Computed values

HSE06 predicts that tetragonal magnesium niobate in P-42_1m has a unit cell volume of 206.3 Å³ and a number of formula units Z of 2. r²SCAN+rVV10 predicts that monoclinic Cs2F4O8W3 in C2 has a unit cell volume of 583.4 Å³ and a number of atoms in the cell of 34.